Computed values

When Cr(NH3)4(OH)Cl2·2H2O [P-1, no. 2] is calculated with hybrid DFT (HSE06), the calculated smallest direct band-gap energy Eg,dir is 5.62 eV. We ran DFT (r2SCAN) on Hf2Ni (3 1 2) [I4/mcm, no. 140] (no spin) and found that its surface energy is 2.07 J/m^2. When SrAgZn [C2/m] is calculated with DFT (r2SCAN), the average Bader volume of Sr is 20.5 Å^3, the average Bader volume of Ag is 29.1 Å^3 and the average Bader volume of Zn is 24.1 Å^3. When Lu2TiO5 [Pnma, no. 62] is calculated with DFT (r2SCAN), the C44 is 112 GPa, the C55 is 59.4 GPa and the C66 is 71.0 GPa. We ran r2SCAN with HSE06 band edges on a vacant O site in TiO2(B) (site 4i at 0.13 0 0.5) (remark: further charges may be stable) and found that its zero-phonon line (ZPL) for hole capture at q = +1 is 3.97 eV, its Franck-Condon shift dFC for capture of a hole by a center of charge +1 is 0.91 eV, its ⟨ħω⟩ (h⁺ capture, initial q = +1) is 89 meV, its lower limit on the Huang–Rhys factor for hole capture by a center of charge +1 is 10.2, its classical barrier height Eb for nonradiative h⁺ capture at q = +1 is 2.59 eV and its emission maximum assuming radiative hole capture by a center of charge +1 is 3.07 eV. When Ti2Co3CuGa2 [P42/mcm, no. 132] is calculated with DFT (r2SCAN), the density is 7.83 g cm⁻³, the cohesion energy is 4.58 eV/atom and the DOS at EF is 0.44 per eV per atom. When SrCu2As2 [I4/mmm, no. 139] is calculated with DFT (r2SCAN), the unscreened Drude plasma energy is 3.69 eV, the minimum Drude plasma frequency over polarization directions is 3.36 eV, the lowest plasmon frequency is 14.64 eV, the Q_LSP (−ε′/ε″) at 633 nm is 0.11 and the αs (opaque sample) is 52 %. When Ag6Te2Se [C2/m] is calculated with DFT (r2SCAN), the average net Bader charge per Ag atom is 0.23 e, the average net Bader charge per Te atom is -0.35 e and the average net Bader charge per Se atom is -0.66 e.